DFT results

| formula | symmetry | case | functional | lowest direct exciton binding energy [eV] | refractive index n at 589 nm with electron-hole interaction |
|---|---|---|---|---|---|
| cubic MnZrF6 | Fm-3m | +1% (001) biaxial strain | HSE06+BSE | 1.856 | 1.438 |